First-principles data

1. ZrI$_{2}$Cl [Amm2, No. 38]: r2SCAN with spin–orbit coupling valence-band spin-splitting energy 0.00 meV, conduction band spin-splitting energy 0.00 meV
2. Mg$_{2}$NH [I4$_{1}$/amd, No. 141]: r2SCAN with spin–orbit coupling valence-band spin-splitting energy 0.00 meV, valence-band linear Rashba/Dresselhaus spin-splitting coefficient 0.00 eV Å, conduction band spin-splitting energy 0.00 meV, conduction-band spin-splitting coefficient α 0.00 eV Å
3. MgInAlO$_{4}$ [P4$_{1}$22, No. 91]: r2SCAN with spin–orbit coupling valence-band spin-splitting energy 0.00 meV, conduction band spin-splitting energy 0.00 meV
4. AgAu$_{2}$PS$_{4}$ [I222, No. 23]: r2SCAN with spin–orbit coupling valence-band spin-splitting energy 4 meV, valence-band linear Rashba/Dresselhaus spin-splitting coefficient 0.23 eV Å, conduction band spin-splitting energy 100 meV
5. BiCdO2I [P21/m]: r2SCAN with spin–orbit coupling valence-band spin-splitting energy 0.00 meV, valence-band linear Rashba/Dresselhaus spin-splitting coefficient 0.00 eV Å, conduction band spin-splitting energy 0.00 meV, conduction-band spin-splitting coefficient α 0.00 eV Å
6. FrTaB$_{2}$O$_{6}$ [Pmn2$_{1}$, No. 31]: r2SCAN with spin–orbit coupling valence-band spin-splitting energy 1 meV, conduction band spin-splitting energy 15 meV, conduction-band spin-splitting coefficient α 0.22 eV Å
7. K$_{4}$BaSi$_{3}$O$_{9}$ [Ama2, No. 40]: r2SCAN with spin–orbit coupling valence-band spin-splitting energy 1 meV, conduction band spin-splitting energy 0.00 meV
8. Sr$_{2}$Sb$_{2}$O$_{2}$Te$_{3}$ [C2/m, No. 12]: r2SCAN with spin–orbit coupling valence-band spin-splitting energy 0.00 meV, valence-band linear Rashba/Dresselhaus spin-splitting coefficient 0.00 eV Å, conduction band spin-splitting energy 0.00 meV, conduction-band spin-splitting coefficient α 0.00 eV Å
9. KNaZrCl$_{6}$ [P-31c, No. 163]: r2SCAN with spin–orbit coupling valence-band spin-splitting energy 0.00 meV, valence-band linear Rashba/Dresselhaus spin-splitting coefficient 0.00 eV Å, conduction band spin-splitting energy 0.00 meV, conduction-band spin-splitting coefficient α 0.00 eV Å
10. Ba$_{3}$CdTi$_{2}$O$_{8}$ [P-3m1, No. 164]: r2SCAN with spin–orbit coupling valence-band spin-splitting energy 0.00 meV, valence-band linear Rashba/Dresselhaus spin-splitting coefficient 0.00 eV Å, conduction band spin-splitting energy 0.00 meV, conduction-band spin-splitting coefficient α 0.00 eV Å
11. C$_{4}$H$_{4}$Li$_{2}$O$_{6}$ [P2$_{1}$/c, No. 14]: r2SCAN with spin–orbit coupling valence-band spin-splitting energy 0.00 meV, valence-band linear Rashba/Dresselhaus spin-splitting coefficient 0.00 eV Å, conduction band spin-splitting energy 0.00 meV, conduction-band spin-splitting coefficient α 0.00 eV Å
12. Yb2Si5N8 [Cc]: r2SCAN with spin–orbit coupling valence-band spin-splitting energy 21 meV, conduction band spin-splitting energy 6 meV, conduction-band spin-splitting coefficient α 0.12 eV Å